Hg4CaSr [P6/mmm, #191] / r²SCAN / net magnetic moment: 0.0 μB per atom
In6Cs3Cl [Pm-3m, #221] / r²SCAN / net magnetic moment: 0.0 μB per atom
Zr2NaN3 [P-3m1, #164] / r²SCAN / net magnetic moment: 0.0 μB per atom
CrKBr3 [P-1, #2] / r²SCAN+rVV10 / net magnetic moment: 0.0 μB per atom
Cs2SrMgBr6 [P-3m1] / r²SCAN+rVV10 / net magnetic moment: 0.0 μB per atom
C15 Ni2Ca [Fd-3m, #227], lattice fixed to that of YNi2 / GGA-PBE / net magnetic moment: 0.0 μB per atom
TiScLiO4 [Cmcm, #63] / r²SCAN / net magnetic moment: 0.0 μB per atom
MnAs [I4/mmm, #139] / r²SCAN / net magnetic moment: 0.0 μB per atom [measured: MnAs (NiAs type, P63/mmc): saturation moment per atom = 1.7 μB (extrapolated to 0 K, magnetization)]